We ran PET-OMAD-S (machine-learned potential) on WIr2Ga [P4/mmm, No. 123] and found that its cell volume is 57.07 Å³ and its number of atoms in the cell is 4. We ran PET-OMat-S (machine-learned potential) on Pd3Cd4 [Immm, No. 71] and found that its cell volume (Z = 2) is 254.4 Å³. We ran r2SCAN on Zr2NbC3 [P-3m1, No. 164] and found that its cell volume is 74.40 Å³ and its number of atoms in the cell is 6. When Co2NiSn3 [P6/mmm, No. 191] is calculated with r2SCAN, the cell volume (18 atoms) is 307.8 Å³. When Hf6In2S [Fm-3m] is calculated with r2SCAN, the cell volume (36 atoms) is 773.2 Å³. When AlSb [I-4m2, No. 119] is calculated with PBEsol, the cell volume (Z = 2) is 90.98 Å³. When Zr8Pd3Ag [P4/mmm, No. 123] is calculated with r2SCAN, the cell volume (Z = 1) is 244.2 Å³. We ran mBEEF on MgSc2HfO [P4/mmm, No. 123] and found that its cell volume (Z = 1) is 88.70 Å³. We ran PET-OMAD-S (machine-learned potential) on L12 Au3Ni and found that its cell volume is 61.32 Å³, its number of formula units Z is 1 and its volume per atom is 15.33 Å³. When Ti6V6Mn2Cu [Fmmm] is calculated with PET-OMat-S (machine-learned potential), the cell volume (60 atoms) is 854.2 Å³. When Co2PtNi [P4/mmm, No. 123] is calculated with RPBE, the cell volume (4 atoms) is 50.13 Å³. We ran r2SCAN+rVV10 on AgIn5Se4S4 [F-43m, No. 216] and found that its cell volume (Z = 4) is 1367 Å³.